Computed values

r2SCAN meta-GGA gives Zr3C (Immm, orthorhombic) a volume of the unit cell of 154.6 Å³ and a number of formula units Z of 2.